Simulation summary

At the r2SCAN meta-GGA level, Sc6SnSi2Se3 (C2/m) shows a cell volume V (24 atoms) of 515.3 Å³.

At the r2SCAN meta-GGA level, AuSbSe$_{2}$ (R-3m) shows a cell volume V (hexagonal axes, 12 atoms) of 365.5 Å³.

According to r2SCAN meta-GGA, orthorhombic gadolinium aluminate has a cell volume V of 207.4 Å³ and a number of formula units Z of 4.

At the SevenNet-l3i5+D3(BJ) (machine-learned potential) level, copper cadmium germanium selenide (I-42m) shows a cell volume V of 366.2 Å³ and a number of atoms in the cell of 16.